Computed values

DFT-PBEsol run on SrAgP in P63/mmc finished: magnetic moment per formula unit = 0.00 μB
DFT-r2SCAN run on SrCoTeO6 in P312 (remark: the magnetic order is undecided) finished: magnetic moment per formula unit = 1.00 μB
r2SCAN+rVV10 run on Cu4CrSe5 in R-3m (remark: the magnetic order is undecided) finished: magnetic moment per formula unit = 2.85 μB
SCAN run on V3Fe2Pt in P3m1 (remark: doubtful; another spin order may be lower) finished: magnetic moment per formula unit = 2.30 μB
DFT-r2SCAN run on As2O3F4 in C2/c finished: magnetic moment per formula unit = 0.00 μB
DFT (LDA) run on Ba2CuOsO6 in I4/m finished: magnetic moment per formula unit = 0.74 μB
DFT-r2SCAN run on Na3Cr4O8 in R-3m (remark: the magnetic order is undecided) finished: magnetic moment per formula unit = 5.00 μB
DFT-r2SCAN run on LiCaSb in F-43m finished: magnetic moment per formula unit = 0.00 μB
DFT-r2SCAN run on Mg4Fe2O7 in Cmce finished: magnetic moment per formula unit = 0.00 μB
DFT-r2SCAN run on L12 FePd3 in Pm-3m finished: magnetic moment per formula unit = 4.46 μB
rev-vdW-DF2 run on tin dichloride difluoride (SnCl2F2) in Immm finished: magnetic moment per formula unit = 0.00 μB
DFT (LDA) run on MnFeGe in Pmmn (remark: other calculations of this phase find no net moment) finished: magnetic moment per formula unit = 4.77 μB
DFT-HSE06 run on β-PtO2 in Pnnm finished: magnetic moment per formula unit = 0.00 μB
r2SCAN+rVV10 run on Nd3As3Se2 in C2/m (remark: 4f moments left out) finished: magnetic moment per formula unit = 0.00 μB
r2SCAN+rVV10 run on Li2CeIBr5 in Cm finished: magnetic moment per formula unit = 0.00 μB
r2SCAN+rVV10 run on tin disulfide (SnS2) in R-3m finished: magnetic moment per formula unit = 0.00 μB
r2SCAN+rVV10 run on Na3GeTe3 in P21/c finished: magnetic moment per formula unit = 0.00 μB
rVV10+U run on Ca2GdIr in Cmcm (remark: another spin order may be lower) finished: magnetic moment per formula unit = 7.22 μB
optB86b-vdW run on NaMoGa2F6 in Fm-3m (remark: another spin order may be lower) finished: magnetic moment per formula unit = 3.0 μB
mBEEF run on Rh3Co4Pt in Pmm2 (remark: another spin order may be lower) finished: magnetic moment per formula unit = 10.16 μB
r2SCANh run on Mg2Si2As3P in C2 finished: magnetic moment per formula unit = 0.00 μB
DFT-r2SCAN run on Zr2MoO7 in P21/c finished: magnetic moment per formula unit = 0.00 μB
DFT-r2SCAN run on Mn3Pb in P63/mmc (remark: another spin order may be lower) finished: magnetic moment per formula unit = 11.99 μB
DFT-r2SCAN run on Na2TiGeO5 in P4/nmm finished: magnetic moment per formula unit = 0.00 μB
DFT-r2SCAN run on LuTlH3 in Pm-3m finished: magnetic moment per formula unit = 0.00 μB
r2SCAN+rVV10 run on LiAsN2 in I-42d finished: magnetic moment per formula unit = 0.00 μB
PBEsol+SOC run on Ni5Li in P4/mmm (remark: another spin order may be lower) finished: magnetic moment per formula unit = 2.71 μB
DFT-r2SCAN run on uranium arsenide (UAs) in P63/mmc finished: magnetic moment per formula unit = 2.96 μB
r2SCAN+U run on LiCrMoO4 in C2221 finished: magnetic moment per formula unit = 0.00 μB
LDA (VWN) run on PtFe2Ni in R-3m (remark: another spin order may be lower) finished: magnetic moment per formula unit = 6.31 μB
r2SCAN+rVV10 run on (CNCl)4(C2Cl6) in P-1 finished: magnetic moment per formula unit = 0.00 μB
DFT-r2SCAN run on EuAu2Ge2 in I4/mmm finished: magnetic moment per formula unit = 0.00 μB